Simulation summary

cubic ZrCo7 (Fm-3m) | PBEsol+DMFT | electronic heat capacity coefficient: 73.976 mJ/(mol K²)
hexagonal Sc4SnGeC2 (P-6m2) | DFT (r2SCAN) | ΔE_hull: 14 meV per atom | cohesive energy of the solid: 5.58 eV atom⁻¹ | D(E_F): 0.22 per eV per atom | band-structure Sommerfeld coefficient γ_band: 4.08 mJ/(mol K²) | mass density: 4.70 g/cc | formation enthalpy with spin-orbit coupling: -0.771 eV atom⁻¹
tetragonal ZrCuAs2 (I4/mmm) | DFT (r2SCAN) | ΔE_hull: 106 meV per atom | cohesive energy of the solid: 4.45 eV atom⁻¹ | D(E_F): 0.32 per eV per atom | band-structure Sommerfeld coefficient γ_band: 3.04 mJ/(mol K²) | mass density: 7.44 g/cc
monoclinic Zn2Ni3O8 (C2/m) | r2SCAN+U | vibrational entropy at 50 K: 8 J/(mol K) | vibrational entropy at 100 K: 39 J/(mol K) | vibrational entropy at 200 K: 118 J/(mol K) | vibrational entropy at 298 K: 196 J/(mol K) | vibrational entropy at 600 K: 382 J/(mol K) | vibrational entropy at 1000 K: 538 J/(mol K)
orthorhombic TaRuSe4 (Pmn21) | r2SCAN+rVV10 | ΔE_hull: 27 meV per atom | cohesive energy of the solid: 5.02 eV atom⁻¹ | D(E_F): 0.23 per eV per atom | band-structure Sommerfeld coefficient γ_band: 3.18 mJ/(mol K²) | mass density: 7.68 g/cc | formation enthalpy with spin-orbit coupling: -0.716 eV atom⁻¹
triclinic LiLa2VO6 (P-1) | DFT (r2SCAN) | vibrational entropy at 50 K: 14 J/(mol K) | vibrational entropy at 100 K: 53 J/(mol K) | vibrational entropy at 200 K: 136 J/(mol K) | vibrational entropy at 298 K: 206 J/(mol K) | vibrational entropy at 600 K: 356 J/(mol K) | vibrational entropy at 1000 K: 477 J/(mol K)
Hf8Zr3 (R-3m) | DFT (r2SCAN) | ΔE_hull: 98 meV per atom | cohesive energy of the solid: 6.09 eV atom⁻¹ | D(E_F): 1.37 per eV per atom | band-structure Sommerfeld coefficient γ_band: 35.5 mJ/(mol K²) | mass density: 11.33 g/cc | formation enthalpy with spin-orbit coupling: 0.084 eV atom⁻¹
orthorhombic CoTeI (Pmmn) | r2SCAN+rVV10 | ΔE_hull: 81 meV per atom | cohesive energy of the solid: 3.13 eV atom⁻¹ | D(E_F): 0.28 per eV per atom | band-structure Sommerfeld coefficient γ_band: 1.98 mJ/(mol K²) | mass density: 6.61 g/cc | formation enthalpy with spin-orbit coupling: -0.139 eV atom⁻¹